DFT results

compound	space group	functional	remark	result
cubic Fe4Mn8In3Ga	Pm-3m, No. 221	r²SCAN	another spin order may be lower	magnetic moment per formula unit 37.54 μB
rhombohedral pentanickel tetraphosphide (Ni5P4)	R3m, No. 160	r²SCAN	-	total spin moment 0.00 μB/formula unit
tetragonal V3Si2	P4/mbm, No. 127	GGA-PBEsol	-	magnetic moment 0.00 μB per formula unit
orthorhombic Y2Rh3Al9	Cmcm, No. 63	BEEF-vdW	-	magnetic moment per formula unit 0.00 μB
Zn3InN3	I4/mmm	r²SCAN	-	total spin moment 0.00 μB/formula unit
FeB-type lanthanum monosilicide	-	r2SCAN+rVV10	-	total magnetic moment 0.00 μB per formula unit
monoclinic ZrGeTe3Se	P2_1/m, No. 11	r²SCAN	-	total magnetic moment 0.00 μB per formula unit
Bi2SnTe4	R-3m	vdW-DF-cx	-	magnetic moment per formula unit 0.00 μB
monoclinic U3Ni2P2	C2/m, No. 12	r²SCAN	-	magnetic moment per formula unit 7.5 μB
monoclinic CsSnBSe3	Pm, No. 6	r2SCAN+rVV10	-	total spin moment 0.00 μB per formula unit
Bi8In4Nb3ReO28	P1	r²SCAN	the magnetic order is undecided	total spin moment 2.00 μB per formula unit
YZrGa4	I-4m2	r²SCAN	-	magnetic moment 0.00 μB per formula unit
cubic bismuth ferrite (BiFeO3)	P2_13, No. 198	r2SCAN+U	-	total magnetic moment 0.00 μB/formula unit
monoclinic Na6VWO8	P2, No. 3	HSE06	another spin order may be lower	net moment 1.00 μB/formula unit
tetragonal Zn2TeS	P-4m2, No. 115	HSE06+D3	-	magnetic moment 0.00 μB/formula unit
trigonal Be3O(CN2)2	P-3m1, No. 164	r²SCAN	-	net moment 0.00 μB/formula unit